Simulation summary

tetragonal BaSe2S in P-42_1m, No. 113 by r2SCAN+rVV10 -> rms vibrational amplitude of barium along a single axis at T = 298 K 0.121 angstrom, rms vibrational amplitude of selenium along a single axis at T = 298 K 0.117 angstrom, rms vibrational amplitude of sulfur along a single axis at T = 298 K 0.122 angstrom
monoclinic CoMn4O8 in C2/m, No. 12 by r2SCAN+U -> rms vibrational amplitude of cobalt along a single axis at T = 298 K 0.060 angstrom, rms vibrational amplitude of manganese along a single axis at T = 298 K 0.071 angstrom, rms vibrational amplitude of oxygen along a single axis at T = 298 K 0.074 angstrom